Calculated properties

Q: What does DFT-LDA give for LaYGaGe (Amm2)?
A: The unit cell volume (8 atoms) is 191.0 Å³ and the volume per atom is 23.87 Å³.

Task: estimate the SevenNet-0 (machine-learned potential) result for Ta2SrBa3O9 (#164).
Answer: unit cell volume 241.3 Å³, number of atoms in the cell 15 and volume per atom 16.09 Å³

Q: What does GGA-PBE give for LaBiAl2O6 (I-42m)?
A: The unit cell volume (20 atoms) is 221.6 Å³.

Task: estimate the r2SCANh result for Mg24PN15 (#5).
Answer: unit cell volume (Z = 2) 1014 Å³